DFT results

Ag₅Se [Cmmm]; DFT (r2SCAN); ΔE_hull: 46 meV/atom; cohesive energy per atom: 2.83 eV per atom; Fermi-level density of states: 0.20 per eV per atom; bare linear specific-heat coefficient γb: 2.82 mJ/(mol K²); theoretical density: 9.46 g/cm³